Simulation summary

crystal, symmetry, method, remark, result
Hf₂ZrN₄, "Cmcm, orthorhombic", r²SCAN+rVV10, -, magnetic moment 0.00 μB per formula unit
CdTa₂O₆, "P3̄1m, trigonal", HSE06, -, net magnetic moment 0.00 μB/formula unit
CrNb₂CN₂, "Immm, orthorhombic", HSE06, -, net magnetic moment 0.00 μB/formula unit
USbSe, "P4/nmm, tetragonal", PBEsol, -, magnetic moment 2.61 μB per formula unit
MgMn₃Hg₂Te₆, "C2, monoclinic", r2SCAN, another spin order may be lower, total magnetic moment 15.0 μB/formula unit
FeCo6Ga5, Cmmm, r2SCAN, other calculations of this phase find no net moment, total spin moment per formula unit 7.05 μB
Cu3Sn, Pm-3m, r²SCAN+rVV10, -, total magnetic moment 0.00 μB per formula unit
K₂LaIO₆, "Fm3̄m, cubic", r²SCAN+rVV10, -, total spin moment per formula unit 0.00 μB
D022 TaAl₃, -, r2SCAN, -, total magnetic moment 0.00 μB per formula unit
Th₄AuBi₂As, "P4/mmm, tetragonal", r²SCAN+rVV10, -, total magnetic moment 0.00 μB/formula unit
La₄RuGe₃, "Pmm2, orthorhombic", r2SCAN, -, total magnetic moment per formula unit 0.00 μB
Zn₃In₂N₄, "R3m, rhombohedral", r2SCAN, -, magnetic moment 0.00 μB/formula unit
HfW₂VO₈, "P4̄m2, tetragonal", LAK, another spin order may be lower, magnetic moment 1.69 μB/formula unit
Al₄Ge₃O₁₂, "I222, orthorhombic", r2SCAN, -, net magnetic moment 0.00 μB per formula unit
Zr₁₉TiSnSb₁₂N₃, "P312, trigonal", r2SCAN, -, total spin moment per formula unit 0.00 μB
SrMnHgP₂, "P2₁/m, monoclinic", r2SCAN, -, total magnetic moment 0.00 μB per formula unit